Calculated properties

formula  symmetry  case  functional  result
F6 Fr2 Pb1  P3̄m1  -  DFT-r2SCAN  mean Bader charge on francium atoms 0.96 e; mean Bader charge on lead atoms 2.47 e; mean Bader charge on fluorine atoms -0.73 e
Ca2 N8 Si5  Cc  mobile electrons  HSE06 with spin–orbit coupling  (PF/τ)_max (300 K) 3.0 ×10¹⁰ W/(m K² s); (PF/τ)_max (600 K) 7.9 ×10¹⁰ W/(m K² s); (PF/τ)_max (900 K) 13 ×10¹⁰ W/(m K² s)
Pt5 Rh6 Ta1  Cmmm  -  DFT-r2SCAN  plasma frequency 5.03 eV; root-mean-square Fermi velocity 3.67 ×10⁵ m/s; λ × ρ0 7.91 ×10⁻¹⁶ Ω m²; minimum unscreened plasma frequency 4.39 eV; ħω_p (max) 5.35 eV; resistivity–mean free path product along the best axis 6.97 ×10⁻¹⁶ Ω m²
Sc7 Zr5  Cm  -  DFT-r2SCAN  average QTAIM atomic volume of Sc 17.1 Å³; average QTAIM atomic volume of Zr 33.3 Å³